DFT results

[r²SCAN] orthorhombic ordered Hf0.125Zr0.875 (No. 71), +2.4% isotropic strain within the (100) plane: largest Zr–ligand distance in the first coordination shell = 3.412 angstrom, strain perpendicular to the (100) plane = -1.065 %